Calculated properties

Calculations on CuIn₄N₄ in P6̄m2 with r2SCAN meta-GGA yield a cell volume of 150.1 Å³ and a number of formula units Z of 1.
Calculations on Sc₅Si₂Bi in I4/mcm with r2SCAN meta-GGA yield a volume of the conventional unit cell of 680.3 Å³ and a number of formula units Z of 4.
Calculations on NiV₉O₁₅ in P1̄ with r²SCAN+U yield a cell volume V (Z = 2) of 503.0 Å³.
Calculations on Ru3Co2Rh3 in Pmm2 with PET-OMat-S (machine-learned potential) yield a cell volume V of 105.5 Å³ and a number of atoms in the cell of 8.
With DFT-LDA, we obtain for zinc-blende GaBi in F-43m a unit cell volume (Z = 4) of 248.3 Å³.
Calculations on Sr2HfSnO6 in I4/m with GGA-PBEsol yield a cell volume of 266.9 Å³ and a number of formula units Z of 2.
Calculations on CeGa2 in P6/mmm with SevenNet-0 (machine-learned potential) yield a volume of the conventional unit cell (Z = 1) of 67.38 Å³.
Calculations on TlGeCl₃ in P2₁/m with r²SCAN+rVV10 yield a unit cell volume of 278.9 Å³ and a number of atoms in the cell of 10.
With HSE06 hybrid DFT, we obtain for Rb₂Si₃Te₅ in C2/m a cell volume V of 705.7 Å³, a number of formula units Z of 2 and a volume per atom of 35.28 Å³.
Calculations on Pd₃Cu₄ in Immm with EAM (force field) (remark: doubtful: it relaxed to a cell whose proportions differ from the given one's by over 8%) yield a volume of the unit cell (14 atoms) of 185.6 Å³ and a volume per atom of 13.26 Å³.
Calculations on Fr₂NaGaCl₆ in Fm3̄m with r2SCAN meta-GGA yield a unit cell volume (40 atoms) of 1141 Å³.
Calculations on CaPbTe₂ in P4/mmm with vdW-DF-cx yield a unit-cell volume of 132.4 Å³, a number of formula units Z of 1 and a volume per atom of 33.10 Å³.
Calculations on InAlPSb in P2₁/m with GGA-PBEsol yield a cell volume V of 176.8 Å³, a number of formula units Z of 2 and a volume per atom of 22.09 Å³.
Calculations on BS in P3̄m1 with HSE06 hybrid DFT yield a volume of the conventional unit cell of 64.64 Å³, a number of formula units Z of 2 and a volume per atom of 16.16 Å³.
Calculations on InAlPAs in Pmm2 with r2SCAN meta-GGA yield a unit cell volume of 96.61 Å³, a number of formula units Z of 1 and a volume per atom of 24.15 Å³.
With SevenNet-0 (machine-learned potential), we obtain for BaTl₂Se₂O₈ in R3̄m a cell volume (hexagonal axes, Z = 3) of 721.1 Å³.